monoclinic PuNp2Rb2Te6 (C2/m) / r2SCAN+rVV10 / ΔE_hull: 53 meV per atom / energy of cohesion: 4.07 eV atom⁻¹ / total DOS at the Fermi energy: 0.37 per eV per atom / bare Sommerfeld coefficient: 9.7 mJ/(mol K²) / theoretical density: 6.10 g/cm3 / DFT+SOC formation energy: -1.296 eV atom⁻¹
tetragonal Ga2Pd4Ca (P4_2/mnm) / r2SCAN meta-GGA / ΔE_hull: 40 meV per atom / energy of cohesion: 4.17 eV atom⁻¹ / total DOS at the Fermi energy: 0.37 per eV per atom / bare Sommerfeld coefficient: 6.09 mJ/(mol K²) / theoretical density: 8.36 g/cm3
trigonal WTiCrN3 (P3m1) / PBEsol+DMFT / coefficient of the T-linear term in the electronic heat capacity: 11.244 mJ/(mol K²)
monoclinic GaAg2Sr2 (C2/m) / r2SCAN meta-GGA / ΔE_hull: 57 meV per atom / energy of cohesion: 2.76 eV atom⁻¹ / total DOS at the Fermi energy: 0.63 per eV per atom / bare Sommerfeld coefficient: 7.45 mJ/(mol K²) / theoretical density: 5.53 g/cm3
tetragonal CoCr8(110) surface (I4/mmm), 11.9 Å slab / PBEsol+DMFT / coefficient of the T-linear term in the electronic heat capacity: 68.562 mJ/(mol K²)
orthorhombic GeSi9 (Imm2) / PET-OMAD-S (machine-learned potential) / lowest optical phonon frequency at Γ (imaginary shown as negative): 92.65 1/cm / average linear thermal expansion coefficient at room temperature: 1.679 10⁻⁶/K / Grüneisen coefficient at a temperature of 300 K: 0.259 / isobaric heat capacity at room temperature: 203.9 J/(mol K) / entropy S at T = 298.15 K: 217.3 J/(mol K)
rhombohedral Ir5La2B2 (R-3m) / r2SCAN meta-GGA / ΔE_hull: 0.0 meV per atom / energy of cohesion: 6.98 eV atom⁻¹ / total DOS at the Fermi energy: 0.29 per eV per atom / bare Sommerfeld coefficient: 6.03 mJ/(mol K²) / theoretical density: 14.77 g/cm3 / DFT+SOC formation energy: -0.753 eV atom⁻¹
hexagonal Ti4SiN3 (P6_3/mmc) / r2SCAN meta-GGA / vibrational entropy S_vib at T = 50 K: 3.2 J/(mol K) / vibrational entropy S_vib at T = 100 K: 23.2 J/(mol K) / vibrational entropy S_vib at T = 200 K: 80.8 J/(mol K) / vibrational entropy S_vib at T = 298 K: 135.2 J/(mol K) / vibrational entropy S_vib at T = 600 K: 254.4 J/(mol K) / vibrational entropy S_vib at T = 1000 K: 352.0 J/(mol K)
orthorhombic Al2MnPu (Cmcm) / r2SCAN, quasi-harmonic to first order, at constant pressure, with the electrons' part, if any / constant-pressure heat capacity C_p at room temperature computed with the r2SCAN functional: 96.0 J/(mol K)
orthorhombic Rh2VTi (Amm2) / r2SCAN meta-GGA / ΔE_hull: 41 meV per atom / energy of cohesion: 5.70 eV atom⁻¹ / total DOS at the Fermi energy: 0.52 per eV per atom / bare Sommerfeld coefficient: 4.92 mJ/(mol K²) / theoretical density: 8.94 g/cm3
Nb3Zn (Pm-3m) / r2SCAN meta-GGA / ΔE_hull: 104 meV per atom / energy of cohesion: 5.18 eV atom⁻¹ / total DOS at the Fermi energy: 1.34 per eV per atom / bare Sommerfeld coefficient: 12.60 mJ/(mol K²) / theoretical density: 8.41 g/cm3
orthorhombic Ni2CoTe2(010) surface (Ibam), 10.4 Å slab / PBEsol+DMFT / coefficient of the T-linear term in the electronic heat capacity: 14.895 mJ/(mol K²)
monoclinic Ir3Ni2Fe (C2/m) / r2SCAN meta-GGA / ΔE_hull: 39 meV per atom / energy of cohesion: 5.94 eV atom⁻¹ / total DOS at the Fermi energy: 0.93 per eV per atom / bare Sommerfeld coefficient: 13.08 mJ/(mol K²) / theoretical density: 16.11 g/cm3 / DFT+SOC formation energy: -0.063 eV atom⁻¹
amorphous Ni0.68Ti0.12Ta0.11N0.09 / r2SCAN meta-GGA (remark: a learned potential made the glass) / D(E_F): 0.75 per eV per atom / band-structure Sommerfeld coefficient γ_band: 2.2 ×10⁻⁴ k_B/K per atom
orthorhombic V3B4 (Immm) / r2SCAN meta-GGA / C_V at 50 K: 2.1 J/(mol K) / C_V at 100 K: 22.4 J/(mol K) / C_V at 200 K: 73.5 J/(mol K) / C_V at 298 K: 109.2 J/(mol K) / C_V at 600 K: 152.6 J/(mol K) / C_V at 1000 K: 165.9 J/(mol K) [experiment: heat capacity = 119.01 J/(mol K) (298 K)]
rhombohedral Zn3AuMg4 (R-3m) / r2SCAN meta-GGA / ΔE_hull: 78 meV per atom / energy of cohesion: 2.05 eV atom⁻¹ / total DOS at the Fermi energy: 0.29 per eV per atom / bare Sommerfeld coefficient: 5.44 mJ/(mol K²) / theoretical density: 5.88 g/cm3 / DFT+SOC formation energy: -0.224 eV atom⁻¹